We ran r2SCAN on orthorhombic Ca(N3)2 (space group Fddd) and found that its me* along a is 0.61 mₑ, its electron effective mass along b is 0.77 mₑ and its conduction-band effective mass along c is 2.5 mₑ. We ran r2SCAN+U on monoclinic CaMn4O8 (space group C2/m) and found that its effective mass of electrons at an angle of 4° to the crystallographic a axis is 0.99 mₑ, its electron effective mass along b is 2.2 mₑ and its effective electron mass at 4° to the ab-plane normal is 5.9 mₑ. When Li4ZrS4 (space group C2/m) is calculated with r2SCAN, the electron effective mass along b is 0.28 mₑ and the me* along a is 2.5 mₑ. When orthorhombic C6H6CrN4S2 (space group P212121) is calculated with r2SCAN+rVV10, the me* along a is 1.2 mₑ and the electron effective mass along b is 1.3 mₑ. When rhombohedral Li2CdGeBr6 (space group R3) is calculated with r2SCAN+rVV10, the effective mass of conduction electrons within the a–b plane is 1.2 mₑ and the conduction-band effective mass along c is 0.77 mₑ. When monoclinic Ge7F16 (space group Cc) is calculated with r2SCAN+rVV10, the electron effective mass along b is 1.8 mₑ, the effective electron mass at 20° to the ab-plane normal is 2.0 mₑ and the effective mass of electrons at an angle of 20° to the crystallographic a axis is 10 mₑ. When hexagonal TmHBrCl (space group P63mc) is calculated with r2SCAN+rVV10, the effective mass of conduction electrons within the a–b plane is 1.3 mₑ and the conduction-band effective mass along c is 1.1 mₑ. We ran r2SCAN+rVV10 on monoclinic CsRbAuSb (space group P21/m) and found that its electron effective mass along b is 0.35 mₑ, its effective mass of electrons at an angle of 6° to the crystallographic a axis is 0.52 mₑ and its effective electron mass at 6° to the ab-plane normal is 1.0 mₑ. When monoclinic CsKNaCl3 (space group P21/m) is calculated with r2SCAN+rVV10, the effective mass of electrons at an angle of 7° to the crystallographic a axis is 0.46 mₑ and the electron mass transverse to that direction is 0.44 mₑ. We ran r2SCAN+U on monoclinic Cu2NiGeO4 (space group P2/m) and found that its effective electron mass along c* is 0.48 mₑ, its electron effective mass along b is 0.61 mₑ and its me* along a is 0.72 mₑ. When rhombohedral Cs3Zn2CoF9 (space group R-3m) is calculated with r2SCAN+U, the effective mass of conduction electrons within the a–b plane is 14 mₑ and the conduction-band effective mass along c is 10 mₑ. We ran r2SCAN+U on triclinic CaSc2VO6 (space group P1) and found that its electron effective mass at 13° from the c axis is 8.2 mₑ, its electron mass in a direction 13° away from the perpendicular to the b–c plane is 12 mₑ and its me* at 19° from the (010) plane normal is 28 mₑ. When triclinic C40H28N2NiO6 (space group P-1) is calculated with r2SCAN+rVV10, the electron effective mass me* (9° off the b-axis) is 1.2 mₑ, the electron mass in a direction 10° away from the perpendicular to the b–c plane is 3.1 mₑ and the effective electron mass at 11° to the ab-plane normal is 14 mₑ. When rhombohedral Li2SeI6 (space group R-3) is calculated with r2SCAN+rVV10, the effective mass of conduction electrons within the a–b plane is 1.9 mₑ and the conduction-band effective mass along c is 1.6 mₑ. When Rb2YCu3F12 (space group C2) is calculated with r2SCAN, the effective electron mass at 6° to the ab-plane normal is 8.9 mₑ and the effective mass of electrons at an angle of 6° to the crystallographic a axis is 31 mₑ. When triclinic NaBiGe2Cl8 (space group P-1) is calculated with r2SCAN+rVV10, the me* (8° from [1−10]) is 0.46 mₑ, the me* (4° from [11−1]) is 2.8 mₑ and the me* (5° from [111]) is 4.4 mₑ.